{"compound": "monoclinic strontium gallium tungsten oxide (SrGaWO5)", "space_group": "C2/c, monoclinic", "method": "HSE06", "maximum absolute local magnetic moment on W (atomic-sphere integration) [μB]": 0.44}
{"compound": "LaNiScS3", "space_group": "P21/m", "method": "HSE06", "maximum absolute local magnetic moment on Ni (atomic-sphere integration) [μB]": 0.33}
{"compound": "rhombohedral thallium manganese bromide (TlMn3Br8)", "space_group": "R-3m, rhombohedral", "method": "HSE06", "maximum absolute local magnetic moment on Mn (atomic-sphere integration) [μB]": 4.57, "maximum absolute local magnetic moment on Tl (atomic-sphere integration) [μB]": 0.27}
{"compound": "FeSn(BO3)2", "space_group": "P-1", "method": "HSE06", "maximum absolute local magnetic moment on Fe (atomic-sphere integration) [μB]": 3.53}
{"compound": "triclinic LiV4OF11", "space_group": "P1, triclinic", "method": "HSE06", "maximum absolute local magnetic moment on V (atomic-sphere integration) [μB]": 1.54}
{"compound": "trigonal rubidium silver magnesium bromide (Rb3AgMg2Br9)", "space_group": "P-3m1, trigonal", "method": "HSE06", "maximum absolute local magnetic moment on Ag (atomic-sphere integration) [μB]": 0.26}
{"compound": "Rb3Mn2GeCl9", "space_group": "P-3m1", "method": "HSE06", "maximum absolute local magnetic moment on Mn (atomic-sphere integration) [μB]": 4.45}
{"compound": "cubic barium copper titanium oxide (BaCu3Ti4O12)", "space_group": "Im-3, cubic", "method": "HSE06", "maximum absolute local magnetic moment on Cu (atomic-sphere integration) [μB]": 0.74}